DFT results

Task: estimate the DFT (r2SCAN) result for HfMnNa₂S₄ (P2/m).
Answer: magnetic moment 0.00 μB per formula unit

Q: What does DFT (r2SCAN) give for inverse Heusler RuMn₂Si (F-43m) (remark: other calculations of this phase find no net moment)?
A: The magnetic moment is 7.63 μB per formula unit.

Task: estimate the r2SCAN+rVV10 result for Ca₇BaN₄ (P2₁/m).
Answer: magnetic moment 0.00 μB per formula unit

Task: estimate the DFT (r2SCAN) result for Ga₃CrV₅N₃ (C2/m).
Answer: magnetic moment 0.00 μB per formula unit

Q: What does DFT (LDA) give for NiRb₂Cl₅ (I4mm)?
A: The magnetic moment is 1.00 μB per formula unit.

Task: estimate the DFT (r2SCAN) result for NbLuRa₂O₆ (Fm-3m).
Answer: magnetic moment 0.00 μB per formula unit

Task: estimate the DFT (r2SCAN) result for SnIrRh₂MgGe (Pnma).
Answer: magnetic moment 0.00 μB per formula unit

Task: estimate the r2SCAN+rVV10 result for Mg2Zn16P6Se9 (F222).
Answer: magnetic moment 0.00 μB per formula unit

Q: What does r2SCAN-L give for L12 Ni3Fe (Pm-3m)?
A: The magnetic moment is 4.98 μB per formula unit.

Q: What does DFT (r2SCAN) give for Cu₃Na₄KCl₁₂ (Im-3)?
A: The magnetic moment is 2.0 μB per formula unit.

Task: estimate the DFT (PBEsol) result for BaRhF6 (R-3m).
Answer: magnetic moment 1.00 μB per formula unit

Q: What does DFT (r2SCAN) give for InSr (Fdd2)?
A: The magnetic moment is 0.00 μB per formula unit.

Q: What does rev-vdW-DF2 give for VCuNaO₄ (Cmcm) (remark: another spin order may be lower)?
A: The magnetic moment is 1.02 μB per formula unit.

Task: estimate the hybrid DFT (HSE06) result for Ni₈Pt₂FeMn (C2/m) (remark: another spin order may be lower).
Answer: magnetic moment 15.31 μB per formula unit

Task: estimate the DFT (r2SCAN) result for Zr6Pd16Zn7 (Fm-3m).
Answer: magnetic moment 0.00 μB per formula unit

Task: estimate the DFT (PBEsol) result for IrRu₆WTi₄Sc₄ (Fm-3m).
Answer: magnetic moment 0.00 μB per formula unit

Q: What does DFT (r2SCAN) give for Ba2CrNbS5O (I4mm) (remark: not the ground state)?
A: The magnetic moment is 2.96 μB per formula unit.

Task: estimate the DFT (r2SCAN) result for MgLi₂O₂ (Ibca).
Answer: magnetic moment 0.00 μB per formula unit

Task: estimate the r2SCAN+rVV10 result for AmRbSe₄ (P4/nbm).
Answer: magnetic moment 6.1 μB per formula unit

Q: What does DFT (PBEsol) give for PtMn₃N antiperovskite (remark: not the ground state)?
A: The magnetic moment is 7.36 μB per formula unit.

Q: What does r2SCAN+rVV10 give for RuCaRbCl₆ (P312)?
A: The magnetic moment is 0.00 μB per formula unit.

Task: estimate the DFT (r2SCAN) result for AlBa₂Ge₂ (Ibam).
Answer: magnetic moment 0.00 μB per formula unit

Q: What does DFT (r2SCAN) give for Al₂Fe₄La₃ (C2/m)?
A: The magnetic moment is 0.00 μB per formula unit.

Q: What does DFT (r2SCAN) give for sodium orthosilicate (P4₂/nmc)?
A: The magnetic moment is 0.00 μB per formula unit.

Q: What does DFT (r2SCAN) give for CaSn2Te3 (I4/mmm)?
A: The magnetic moment is 0.00 μB per formula unit.

Q: What does DFT (r2SCAN) give for HgNa₁₂ (Im-3)?
A: The magnetic moment is 0.00 μB per formula unit.

Task: estimate the DFT (PBEsol) result for TlCrF₆ (R-3) (remark: another spin order may be lower).
Answer: magnetic moment 1.00 μB per formula unit

Q: What does DFT (r2SCAN) give for PbSiN₂ (I-42d)?
A: The magnetic moment is 0.00 μB per formula unit.

Q: What does r2SCAN+rVV10 give for In₂SeS (R3m)?
A: The magnetic moment is 0.00 μB per formula unit.

Q: What does PBE0 give for FeMn₃BaF₁₁ (P6₃)?
A: The magnetic moment is 10.00 μB per formula unit.

Q: What does r2SCAN+U give for TiFe₈Mn₇La₈Ca₈O₄₈ (P1)?
A: The magnetic moment is 61.00 μB per formula unit.

Task: estimate the DFT (r2SCAN) result for Ga₂FeZr₃Hf₃ (P-62m).
Answer: magnetic moment 0.00 μB per formula unit